First-principles data

Task: estimate the GGA-PBEsol result for PdGe (Cmcm).
Answer: conventional cell volume (Z = 4) 132.7 Å³

Q: What does r²SCAN give for RhNbO4 (P21)?
A: The unit cell volume is 134.6 Å³ and the number of atoms in the cell is 12.

Q: What does r²SCAN give for Na3In2CoO6 (C2/m)?
A: The unit cell volume (Z = 2) is 273.3 Å³.

Q: What does SevenNet-l3i5 (machine-learned potential) give for ordered PbZr0.5Ti0.5O3 (Amm2)?
A: The volume of the conventional unit cell is 289.8 Å³, the number of atoms in the cell is 20 and the volume per atom is 14.49 Å³.

Task: estimate the r²SCAN result for Zr2VAl3 (P63/mmc).
Answer: cell volume V 215.0 Å³ and number of atoms in the cell 12

Q: What does PET-OMat-S (machine-learned potential) give for In6S7 (P21/m)?
A: The unit cell volume is 627.4 Å³ and the number of atoms in the cell is 26.

Task: estimate the TPSS result for Nb3CrAl2B2 (P3m1).
Answer: unit cell volume 114.7 Å³, number of atoms in the cell 8 and volume per atom 14.34 Å³

Q: What does HSE give for CsAcS2 (R-3m)?
A: The volume of the conventional unit cell (hexagonal axes) is 420.9 Å³, the number of formula units Z is 3 and the volume per atom is 35.08 Å³.

Q: What does r²SCAN+rVV10 give for Cs2Ba3I8 (C2/m)?
A: The conventional cell volume (26 atoms) is 1529 Å³.

Task: estimate the EAM (force field) result for PdFe (Pm-3m) (remark: not the ground state).
Answer: cell volume 26.29 Å³ and number of atoms in the cell 2

Q: What does PET-OMAD-S (machine-learned potential) give for Hf2ZrCN2 (Imm2)?
A: The cell volume V is 141.7 Å³, the number of formula units Z is 2 and the volume per atom is 11.80 Å³.

Task: estimate the mBEEF result for B1 AlN.
Answer: cell volume V 64.98 Å³ and number of atoms in the cell 8